First-principles data

At the r²SCAN+rVV10 level, a-Si₇₀H₃₀ (at.%, mass density 1.919 g cm⁻³) (remark: a learned potential made the glass) shows a Cahill–Pohl κ_min at room temperature of 0.98 W/(m K), a κ_min (Cahill-Pohl, high-T limit) of 1.1 W/(m K), a longitudinal sound velocity vl of 6.24 km s⁻¹ and a transverse sound speed cT of 3.66 km s⁻¹.
At the SOGGA level, Mg₂SnZnO₄ [No. 10] (under 16 GPa) shows an energy at which optical absorption first reaches 10 per micrometre of 1.240 eV, a 589 nm reflectivity of 21.52 %, an index of refraction n for 589 nm light of 2.294, an absorption index k at 589 nm of 0.918, an index of refraction n for 193 nm light of 2.025 and an absorption index k at 193 nm of 1.091.
According to r²SCAN, La2CuAl7 [P-4m2] has a real relative permittivity (n² − k²) at 633 nm of -4.1 and an ε2 at 633 nm of 30.
According to r²SCAN, Zr6RhAu [Pm-3] has an unscreened free-carrier plasma energy ħω_p of 3.76 eV, a lowest bulk plasmon energy of 16.01 eV, a plasmonic FOM (−Re ε/Im ε) at 633 nm of 0.36, an αs (opaque sample) of 33 %, a visible light transmission (VLT) through a 10 nm film of 17 % and an average interband ε₂ between 800 and 2500 nm of 54.
According to HSE, Li₂Ca₄SiTe₃ [No. 59] has a calculated minimum direct energy gap of 1.34 eV and a calculated Eg^SOC of 1.28 eV.
At the r²SCAN+SOC level, a neutral He interstitial in PuCl3 [P63/m] (24-atom cell) shows a largest local spin magnetic moment μ_spin of 4.832 μ_B and a maximum absolute local orbital moment of 1.874 μ_B.
At the r²SCAN+rVV10 level, CaY₂Te₂Se₂ [No. 10] shows an rms vibrational amplitude of Ca in the a direction at 298 K of 0.113 Å, a r.m.s. amplitude of vibration of calcium parallel to the b axis at 298 K of 0.104 Å, an rms vibrational amplitude of calcium in the c direction at 298 K of 0.095 Å, an rms vibrational amplitude of Y in the a direction at 298 K of 0.090 Å, a r.m.s. amplitude of vibration of yttrium parallel to the b axis at 298 K of 0.089 Å and an rms vibrational amplitude of yttrium in the c direction at 298 K of 0.105 Å.
According to CAM-B3LYP, KNa₂TlBrCl₃ [No. 6] (+3% biaxial strain parallel to (001)) (remark: without LO-TO splitting) has an ω_max(Γ) of 157 cm⁻¹.
According to r²SCAN, Mn₂GaC [No. 194] (in the unit cell of Mo₂GaC) has a magnetic moment per atom of 1.40 μB/atom.
At the r²SCAN+rVV10 level, a (001) slab of Cu₂GaAlTe₄ [No. 121] (top layer a half-occupied layer of Cu, then 2 Te, from the bulk band edges) shows a surface electron affinity of 4.01 eV.
According to r²SCAN with HSE06 band edges, a potassium interstitial in potassium orthostannate [No. 2] (optimal growth conditions for forming the defect) has a defect formation energy at the valence band maximum (q = +1) of -2.47 eV and a defect formation energy at the valence band maximum (q = 0) of 1.42 eV.
According to r²SCAN+rVV10, Ba₂Pd₂Bi [No. 71] has a C11 of 88.6 GPa, a C12 of 51.9 GPa, a C13 of 35.8 GPa, a C22 of 67.4 GPa, a C23 of 32.3 GPa and a C33 of 86.5 GPa.